Calculated properties

r²SCAN run on scandium hafnium zirconium phosphide (ScHfZr₂P₄) (P2/m, monoclinic) finished: calculated band gap = 0.0 eV
HSE06 run on aluminum vanadate (F4̄3m, cubic), P = 3 GPa finished: calculated band gap = 5.1 eV
M08-SO run on cobalt tin iodide (CoSn₂I₆) (C2/m, monoclinic), using the CoPb₂I₆ cell parameters finished: calculated band gap = 4.5 eV
HSE06 run on TlH3Br4 (R-3c) finished: calculated band gap = 4.5 eV
HSE06 run on TaNbS (P4/nmm) finished: calculated band gap = 0.0 eV
HSE06 run on Ag₂GaBS₄ (I4̄, tetragonal) finished: calculated band gap = 2.8 eV
rev-vdW-DF2 run on Ba₆BiSb₂Br₃ (C2/m, monoclinic) finished: calculated band gap = 0.9 eV
HSE06 run on RaSn12Te13 (P1) finished: calculated band gap = 0.7 eV
HSE06 run on PI3 (P63) finished: calculated band gap = 2.7 eV
r²SCAN run on Ru-Pt-Ag-Al compound RuPtAg₂Al₄ (P4mm, tetragonal) finished: calculated band gap = 0.0 eV
r2SCAN+rVV10 run on Ni(O₂)₂F₂ (Pca2₁, orthorhombic) finished: calculated band gap = 1.6 eV
r²SCAN run on Ag₂MnGeS₄ (Pna2₁, orthorhombic) finished: calculated band gap = 1.5 eV
r2SCAN+rVV10 run on InGe₂P (Cm, monoclinic) finished: calculated band gap = 0.7 eV
HSE06 run on La3PtGa5O14 (P321) finished: calculated band gap = 4.2 eV
PBEsol run on Ni3Co3Ga2 (Pmmm), +3.6% biaxial strain in the (001) plane, other dimensions held finished: calculated band gap = 0.0 eV
r²SCAN run on calcium gallium oxide (Ca₂Ga₂O₅) (Ima2, orthorhombic), -2.4% uniaxial strain parallel to [010] finished: calculated band gap = 3.0 eV
HSE06+D3 run on gallium aluminum selenide (GaAl₂Se₃) (C2/m, monoclinic) finished: calculated band gap = 2.5 eV
r²SCAN run on ScNbRh2 (P4/mmm) finished: calculated band gap = 0.0 eV
HSE06 run on SrZnCmRuO6 (Pc) finished: calculated band gap = 2.6 eV
TASK run on Ta₄Se₃S₅ (Cm, monoclinic) finished: calculated band gap = 0.0 eV
HSE06 run on strontium tungsten fluoride (SrWF₅) (C2/c, monoclinic) finished: calculated band gap = 3.1 eV
PBEsol run on YHfPtPd (F-43m) finished: calculated band gap = 0.0 eV
r²SCAN run on Ca2Fe2TaN5 (C2) finished: calculated band gap = 0.8 eV
HSE06 run on rubidium iron chromium sulfide (RbFeCrS₃) (P2₁/m, monoclinic) finished: calculated band gap = 1.0 eV
r2SCAN+rVV10 run on C₁₄H₁₄N₂O₃ (P1̄, triclinic) finished: calculated band gap = 2.4 eV
HSE06 run on MgFeRu2C (P4/mmm) finished: calculated band gap = 0.0 eV
WC run on titanium platinum nickel silicide (TiPtNi₂Si₄) (Pm, monoclinic), -1% uniaxial strain parallel to [001] finished: calculated band gap = 0.0 eV
HISS run on VZnHgGa (Pmmm) finished: calculated band gap = 0.0 eV
HSE06 run on tin iridium telluride (SnIrTe) (P2₁/c, monoclinic) finished: calculated band gap = 0.9 eV
PBEsol run on HgCd6S3Se4 (R3m) finished: calculated band gap = 0.0 eV
TM run on iron cobalt germanide (Fe₂Co₃Ge) (P3̄m1, trigonal) finished: calculated band gap = 0.0 eV
HSE06 run on GaAl2C (P63/mmc) finished: calculated band gap = 0.0 eV